First-principles data

crystal  space group  functional  lowest optical phonon at the zone centre (negative if imaginary) [cm⁻¹]  mean linear thermal expansion coefficient at 300 K [10⁻⁶/K]  mean Grüneisen parameter at 300 K  heat capacity at constant pressure at 300 K [J/(mol K)]  entropy at 298.15 K [J/(mol K)]
fluorite-type scandium dihydride (ScH2)  No. 225  LDA  1052  5.599  0.956  29.808  27.546